First-principles data

compound; symmetry; functional; remark; magnetic moment [μB/formula unit]
CaMn₂Si₄O₁₂; C2; DFT-LDA; another spin order may be lower; 8.00
MnH₄P₂O₆; C2/c; r2SCAN+U+rVV10; -; 0.00
Na2InMnF8; Cmcm; PBE+U; another spin order may be lower; 4.00
Dy₂MgO₂Cl₄; P3̄m1; rev-vdW-DF2; 4f moments left out; 0.00
Cs₂PaIBr₅; I4mm; r2SCAN+rVV10; -; 0.00
AuCrO₂; Cmcm; HSE; -; 0.00
B₄AsP₃; I4̄2m; r²SCAN; -; 0.00
DyCoB₂; Pnma; GGA-PBE; 4f moments left out; 0.00
Sr₄MnTaO₈; Cmmm; r2SCAN+U; -; 0.00
Sc₃ZrP₄; Pm3̄m; r²SCAN; -; 0.00
strontium telluride; F4̄3m; r²SCAN; -; 0.00
Sr₂OsRuFe₂Si₄; C222; r²SCAN; not the ground state; 4.25
Al(SeH)Se; Pca21; r²SCAN; -; 0.00
Sr₂CaRu₃O₉; Cmmm; GGA-PBEsol; another spin order may be lower; 3.86
ThPO; P-3m1; r²SCAN; -; 0.00
Co₂AgAl₂; Cm; HSE; another spin order may be lower; 3.58
La₂Tl; Pnma; r²SCAN; -; 1.0
Mn3N2; I4/mmm; DFT-LDA; not the ground state; 6.02
BaHf₂ZrN₄; R3̄m; r²SCAN; -; 0.00
Ca2CoAg; P4/mmm; GGA-PBEsol; another spin order may be lower; 0.64
Mn₃Fe₄CdO₁₂; C2/m; PBE+U; another spin order may be lower; 3.74
Ti₄Nb₃Rh; Pmmm; r²SCAN; -; 0.00
FeGe2; I4/mcm; WC; other calculations of this phase find no net moment; 1.21
Cr₂TaNb₂N₅; P1; HSE; another spin order may be lower; 4.18